r2SCAN gives Hf2Zr3O10 in R-3m a volume of the unit cell (hexagonal axes, 45 atoms) of 487.7 Å³. r2SCAN+rVV10 gives NbBi24Sb7Te48 in P1 a volume of the unit cell (80 atoms) of 2846 Å³. r2SCAN+rVV10 predicts that Zn2Cd2Te3Se in C2 has a volume of the unit cell of 473.3 Å³, a number of formula units Z of 2 and a volume per atom of 29.58 Å³. r2SCAN+rVV10 gives TlSeS2 in P1 a volume of the unit cell (8 atoms) of 224.6 Å³. MACE-MPA-0 (machine-learned potential) gives the hafnium titanium zirconium oxide HfTi2ZrO8 in Imm2 a volume of the unit cell (24 atoms) of 284.0 Å³. PET-OMat-S (machine-learned potential) gives the lanthanum iron aluminum oxide LaFeAl2O6 in Fm-3m (remark: not the ground state) a volume of the unit cell (Z = 4) of 421.8 Å³ and a volume per atom of 10.54 Å³. r2SCAN predicts that the rubidium cobalt rhodium sulfide Rb2CoRh2S4 in Fmmm has a volume of the unit cell (Z = 4) of 844.6 Å³. r2SCAN gives the magnesium iron arsenide MgFeAs in P4/nmm a volume of the unit cell (6 atoms) of 97.20 Å³. HSE06+D3 predicts that Mg(IO3)2 in P3 has a volume of the unit cell of 123.8 Å³ and a number of atoms in the cell of 9. r2SCAN predicts that the titanium vanadium carbide Ti2VC3 in P-3m1 has a volume of the unit cell of 58.14 Å³ and a number of atoms in the cell of 6. r2SCAN gives the Gd-Al compound Gd2Al7 in Imma a volume of the unit cell of 690.5 Å³ and a number of formula units Z of 4. r2SCAN+D3(BJ) predicts that NbSn in Cmcm has a volume of the unit cell (Z = 12) of 486.1 Å³ and a volume per atom of 20.26 Å³.